1. strontium silver scandium sulfide (SrAgScS₃) (No. 11): r2SCAN mean Bader basin volume (Ag) 17.8 Å³, mean Bader basin volume (Sr) 18.8 Å³, mean Bader basin volume (Sc) 10.3 Å³, mean Bader basin volume (S) 28.0 Å³
2. NaPbO(AsO4) (C2/c): r2SCAN mean Bader basin volume (Na) 8.9 Å³, mean Bader basin volume (Pb) 13.8 Å³, mean Bader basin volume (As) 7.8 Å³, mean Bader basin volume (O) 15.8 Å³
3. La5YN6 (C2/m): r2SCAN mean Bader basin volume (La) 19.7 Å³, mean Bader basin volume (Y) 14.2 Å³, mean Bader basin volume (N) 17.2 Å³
4. SrLaGe4 (I-4m2): r2SCAN mean Bader basin volume (Sr) 19.8 Å³, mean Bader basin volume (La) 24.6 Å³, mean Bader basin volume (Ge) 26.0 Å³
5. GdBiO4 (P21/c): r2SCAN mean Bader basin volume (Gd) 14.4 Å³, mean Bader basin volume (Bi) 12.8 Å³, mean Bader basin volume (O) 13.9 Å³
6. Sr-Pd-Cu compound Sr₄PdCu₃ (No. 25): r2SCAN mean Bader basin volume (Sr) 23.1 Å³, mean Bader basin volume (Pd) 36.2 Å³, mean Bader basin volume (Cu) 31.9 Å³
7. calcium lead indium oxide (CaPbIn₂O₆) (No. 146): r2SCAN mean Bader basin volume (Ca) 11.8 Å³, mean Bader basin volume (Pb) 14.4 Å³, mean Bader basin volume (In) 12.2 Å³, mean Bader basin volume (O) 14.1 Å³
8. potassium beryllium indium fluoride (KBeInF₄) (No. 11): r2SCAN+rVV10 mean Bader basin volume (K) 19.1 Å³, mean Bader basin volume (Be) 1.3 Å³, mean Bader basin volume (In) 25.1 Å³, mean Bader basin volume (F) 15.2 Å³
9. silver rhodium sulfide (AgRhS₂) (No. 166): r2SCAN mean Bader basin volume (Ag) 24.7 Å³, mean Bader basin volume (Rh) 13.8 Å³, mean Bader basin volume (S) 19.4 Å³
10. Sc-Zr-Mn compound ScZr₂Mn₉ (No. 5): r2SCAN mean Bader basin volume (Sc) 12.4 Å³, mean Bader basin volume (Zr) 16.3 Å³, mean Bader basin volume (Mn) 17.0 Å³
11. F6 H2 Rh1 (No. 15): r2SCAN+rVV10 mean Bader basin volume (Rh) 10.6 Å³, mean Bader basin volume (H) 1.2 Å³, mean Bader basin volume (F) 14.5 Å³
12. C12H19NO3 (P1): r2SCAN+rVV10 mean Bader basin volume (C) 9.7 Å³, mean Bader basin volume (H) 5.9 Å³, mean Bader basin volume (O) 16.6 Å³, mean Bader basin volume (N) 10.3 Å³
13. In1 P2 Se6 Tl1 (No. 2): r2SCAN+rVV10 mean Bader basin volume (Tl) 32.4 Å³, mean Bader basin volume (In) 17.1 Å³, mean Bader basin volume (P) 14.9 Å³, mean Bader basin volume (Se) 31.2 Å³
14. Au1 Ba1 Na1 S4 Sn1 (No. 82): r2SCAN+rVV10 mean Bader basin volume (Na) 10.0 Å³, mean Bader basin volume (Ba) 27.0 Å³, mean Bader basin volume (Au) 26.7 Å³, mean Bader basin volume (Sn) 17.6 Å³, mean Bader basin volume (S) 29.9 Å³
15. Cu3Ti2Ta2O12 (C2/m): r2SCAN+U mean Bader basin volume (Cu) 9.3 Å³, mean Bader basin volume (Ti) 6.9 Å³, mean Bader basin volume (Ta) 8.9 Å³, mean Bader basin volume (O) 12.1 Å³
16. cesium tetrabromothallate (CsTlBr₄) (No. 19): r2SCAN+rVV10 mean Bader basin volume (Cs) 39.3 Å³, mean Bader basin volume (Tl) 23.3 Å³, mean Bader basin volume (Br) 39.1 Å³
17. C1 N1 Se2 Y4 (No. 10): r2SCAN mean Bader basin volume (Y) 14.6 Å³, mean Bader basin volume (C) 20.9 Å³, mean Bader basin volume (N) 18.4 Å³, mean Bader basin volume (Se) 29.1 Å³
18. Ca-Mn-Sn compound CaMn₄Sn₆ (No. 121): r2SCAN mean Bader basin volume (Ca) 15.6 Å³, mean Bader basin volume (Mn) 14.4 Å³, mean Bader basin volume (Sn) 28.5 Å³
19. As3 La6 O1 P2 (No. 12): r2SCAN+rVV10 mean Bader basin volume (La) 22.7 Å³, mean Bader basin volume (As) 33.8 Å³, mean Bader basin volume (P) 31.6 Å³, mean Bader basin volume (O) 19.3 Å³
20. Se1 Sn2 Te2 (No. 166): r2SCAN+rVV10 mean Bader basin volume (Sn) 22.0 Å³, mean Bader basin volume (Te) 38.5 Å³, mean Bader basin volume (Se) 28.0 Å³
21. calcium molybdenum boride (CaMoB₃) (No. 11): r2SCAN mean Bader basin volume (Ca) 12.6 Å³, mean Bader basin volume (Mo) 15.1 Å³, mean Bader basin volume (B) 10.0 Å³
22. Sr-Pd-Au compound Sr₂Pd₁₅Au₂ (No. 166): r2SCAN mean Bader basin volume (Sr) 17.6 Å³, mean Bader basin volume (Pd) 17.2 Å³, mean Bader basin volume (Au) 19.0 Å³
23. alpha-manganese monoarsenide (No. 194): r2SCAN mean Bader basin volume (Mn) 11.6 Å³, mean Bader basin volume (As) 23.1 Å³
24. Y-Co-Ga compound Y₁₂Co₅Ga (No. 71): r2SCAN mean Bader basin volume (Y) 20.5 Å³, mean Bader basin volume (Co) 28.0 Å³, mean Bader basin volume (Ga) 42.2 Å³
25. Cl3 H1 Ra1 (No. 14): r2SCAN+rVV10 mean Bader basin volume (Ra) 30.2 Å³, mean Bader basin volume (H) 3.0 Å³, mean Bader basin volume (Cl) 33.8 Å³
26. ordered W₀.₇₅Mo₀.₂₅ (No. 166): r2SCAN mean Bader basin volume (W) 16.2 Å³, mean Bader basin volume (Mo) 14.8 Å³
27. lanthanum gallium silicide (La₄GaSi₃) (No. 25): r2SCAN mean Bader basin volume (La) 26.0 Å³, mean Bader basin volume (Ga) 26.0 Å³, mean Bader basin volume (Si) 27.4 Å³
28. barium cerium yttrium oxide (Ba₂CeYO₅) (No. 36): r2SCAN+U mean Bader basin volume (Ba) 24.0 Å³, mean Bader basin volume (Ce) 19.2 Å³, mean Bader basin volume (Y) 13.1 Å³, mean Bader basin volume (O) 16.0 Å³
29. NpIr2Si2 (P4/nmm): r2SCAN mean Bader basin volume (Np) 19.2 Å³, mean Bader basin volume (Ir) 22.2 Å³, mean Bader basin volume (Si) 10.4 Å³
30. lead hexafluorozirconate (PbZrF₆) (No. 67): r2SCAN mean Bader basin volume (Pb) 20.6 Å³, mean Bader basin volume (Zr) 9.3 Å³, mean Bader basin volume (F) 13.8 Å³
31. C₈H₈N₂O₃ (No. 2): r2SCAN+rVV10 mean Bader basin volume (C) 9.2 Å³, mean Bader basin volume (H) 4.2 Å³, mean Bader basin volume (O) 18.1 Å³, mean Bader basin volume (N) 13.3 Å³
32. rubidium lanthanum tin selenide (RbLaSnSe₃) (No. 11): r2SCAN+rVV10 mean Bader basin volume (Rb) 29.6 Å³, mean Bader basin volume (La) 22.3 Å³, mean Bader basin volume (Sn) 26.0 Å³, mean Bader basin volume (Se) 41.0 Å³